Calculated properties

Q: What does r2SCAN shifted to the HSE06 gap give for Y(TeO3)F [P21/m]?
A: The optical absorption edge at 1 μm⁻¹ (direct transitions only) is 4.62 eV, the theoretical absorption onset relative to the band gap is 0.08 eV, the optical absorption edge at 10 μm⁻¹ (direct transitions only) is 5.47 eV, the direct-transition absorption coefficient α(589 nm) is 0.00 per μm and the ideal solar cell efficiency η (thickness L = 0.5 μm, direct absorption) is 0.0 %.

Task: estimate the r2SCAN shifted to the HSE06 gap result for NaLiSeO₄ [I-4].
Answer: optical absorption edge at 1 μm⁻¹ (direct transitions only) 6.83 eV, theoretical absorption onset relative to the band gap 0.66 eV, optical absorption edge at 10 μm⁻¹ (direct transitions only) 7.19 eV, direct-transition absorption coefficient α(589 nm) 0.00 per μm and ideal solar cell efficiency η (thickness L = 0.5 μm, direct absorption) 0.0 %

Q: What does r2SCAN shifted to the HSE06 gap give for RbLiBaF₄ [Cmcm]?
A: The optical absorption edge at 1 μm⁻¹ (direct transitions only) is 9.00 eV, the theoretical absorption onset relative to the band gap is 0.17 eV, the optical absorption edge at 10 μm⁻¹ (direct transitions only) is 9.70 eV, the direct-transition absorption coefficient α(589 nm) is 0.00 per μm and the ideal solar cell efficiency η (thickness L = 0.5 μm, direct absorption) is 0.0 %.

Task: estimate the r2SCAN+rVV10 shifted to the HSE06 gap result for PrBr₃ [P6₃/m] (remark: 4f levels left out).
Answer: optical absorption edge at 1 μm⁻¹ (direct transitions only) 4.73 eV, theoretical absorption onset relative to the band gap 0.23 eV, optical absorption edge at 10 μm⁻¹ (direct transitions only) 5.01 eV, direct-transition absorption coefficient α(589 nm) 0.00 per μm and ideal solar cell efficiency η (thickness L = 0.5 μm, direct absorption) 0.0 %

Q: What does r2SCAN shifted to the HSE06 gap give for Tl₂Sr(SeO₄)₂ [R-3m]?
A: The optical absorption edge at 1 μm⁻¹ (direct transitions only) is 5.45 eV, the theoretical absorption onset relative to the band gap is 0.34 eV, the optical absorption edge at 10 μm⁻¹ (direct transitions only) is 5.66 eV, the direct-transition absorption coefficient α(589 nm) is 0.00 per μm and the ideal solar cell efficiency η (thickness L = 0.5 μm, direct absorption) is 0.0 %.

Q: What does r2SCAN shifted to the HSE06 gap give for Ruddlesden-Popper Sr₂TiO₄ [I4/mmm]?
A: The optical absorption edge at 1 μm⁻¹ (direct transitions only) is 3.84 eV, the theoretical absorption onset relative to the band gap is 0.32 eV, the optical absorption edge at 10 μm⁻¹ (direct transitions only) is 4.61 eV, the direct-transition absorption coefficient α(589 nm) is 0.00 per μm and the ideal solar cell efficiency η (thickness L = 0.5 μm, direct absorption) is 0.2 %.

Q: What does r2SCAN shifted to the HSE06 gap give for SrZn2O3 [Immm]?
A: The optical absorption edge at 1 μm⁻¹ (direct transitions only) is 3.71 eV, the theoretical absorption onset relative to the band gap is 0.73 eV, the optical absorption edge at 10 μm⁻¹ (direct transitions only) is 4.68 eV, the direct-transition absorption coefficient α(589 nm) is 0.00 per μm and the ideal solar cell efficiency η (thickness L = 0.5 μm, direct absorption) is 0.4 %.

Q: What does r2SCAN shifted to the HSE06 gap give for Rb2LaNb2O7Cl [P4/mmm]?
A: The optical absorption edge at 1 μm⁻¹ (direct transitions only) is 4.16 eV, the theoretical absorption onset relative to the band gap is 1.26 eV, the optical absorption edge at 10 μm⁻¹ (direct transitions only) is 5.10 eV, the direct-transition absorption coefficient α(589 nm) is 0.00 per μm and the ideal solar cell efficiency η (thickness L = 0.5 μm, direct absorption) is 0.2 %.